DFT results

1. LiSi2N3 [Cmc2_1, #36]: an independent-particle absorption spectrum (r2SCAN, shifted to G0W0's gap) computed absorption onset relative to the band gap 0.44 eV, Δn at 589 nm 0.025, n(589 nm) 1.93
2. wollastonite-type calcium metagermanate, gap: HSE06, wavelength: 589, thickness: 500: an independent-particle absorption spectrum (r2SCAN, shifted to HSE06's gap) computed absorption onset relative to the band gap 0.23 eV, n(589 nm) 1.71, Δn at 589 nm 0.046